We ran HSE06 on a substitutional vanadium impurity at the aluminum site in a-O0.6La0.2Al0.2 (remark: this method failed its lab check; a learned potential made the glass) and found that its σ[ε(+2/+1)] over sites, level referenced to the VBM is 0.35 eV, its σ[ε(+1/0)] over sites, level referenced to the VBM is 0.36 eV and its σ[ε(0/-1)] over sites, level referenced to the VBM is 0.13 eV.

We ran r²SCAN on CaY5 (Cm) and found that its B_0 is 36 GPa.

When Sr6Au(CN2)2N3 (P21212) is calculated with r²SCAN, the stiffness matrix element C44 is 21.6 GPa, the stiffness matrix element C55 is 20.3 GPa and the stiffness matrix element C66 is 31.7 GPa.

When AlB2-type uranium diboride (10-11) is calculated with r²SCAN, the WF is 3.06 eV. Experimentally, UB2 (P6/mmm) has a work function of 3.3 eV (extrapolated to 0 K from linear high-temperature dependence).

We ran DD-r2SCANH on the Hf_Sn[0] defect in HfSnSi2O8 (Cmmm) (48-site supercell) and found that its calculated maximum gap around the Fermi energy is 5.589 eV and its calculated occupied-unoccupied gap is 5.589 eV.

When InPuOTe2 (P4/nmm) is calculated with r2SCAN+rVV10, the vertical distance between the top and bottom atoms of a layer is 13.19 Å, the monolayer strain on release from the crystal is -0.3 %, the bulk layer spacing d is 16.24 Å and the closest interlayer contact distance is 3.98 Å.

When α-GeTe (R3m) (-1% uniaxial strain along [1-100]) is calculated with MACE-MPA-0 (machine-learned potential), the lowest Γ-point phonon frequency excluding acoustic modes (imaginary reported as negative) is 108.4 1/cm.

When Ti2CoAg (P4/mmm) is calculated with r²SCAN, the bare conduction-electron plasma energy E_p is 4.25 eV, the minimum unscreened ħω_p over polarizations is 3.78 eV, the lowest-energy plasmon is 12.96 eV, the negative of the ratio of the real to the imaginary part of the permittivity at 633 nm is 0.01, the percentage of solar radiation absorbed by an opaque slab is 43 % and the VLT (10 nm film) is 29 %.